DFT results

r2SCAN meta-GGA predicts that EuZn(OH)4·H2O in P-1 has an energy above the ground-state hull of 0.0 meV atom⁻¹, a crystal binding energy relative to isolated atoms of 3.94 eV atom⁻¹, a N(E$_{F}$) of 0.20 per eV per atom, a bare electronic specific heat coefficient γ of 6.1 mJ/(mol K²) and a D$_{calc}$ of 3.91 g/cc.
PBEsol+DMFT gives TiMoN$_{2}$ in P$\bar{6}$, #174 (keeping the ZrMoN$_{2}$ lattice) an electronic heat capacity coefficient of 2.736 mJ/(mol K²).
r2SCAN meta-GGA gives Ta$_{9}$Te$_{8}$ in P1, #1 an energy above the ground-state hull of 71 meV atom⁻¹, a crystal binding energy relative to isolated atoms of 5.57 eV atom⁻¹, a N(E$_{F}$) of 0.39 per eV per atom, a bare electronic specific heat coefficient γ of 15.8 mJ/(mol K²), a D$_{calc}$ of 10.79 g/cc and a formation energy with SOC of -0.281 eV atom⁻¹.
r²SCAN, quasi-harmonic to first order, at constant pressure, with the electrons' part, if any predicts that GdGaSn$_{2}$ in P4/mmm, #123 has a heat capacity at constant pressure at room temperature (r2SCAN) of 102.0 J/(mol K).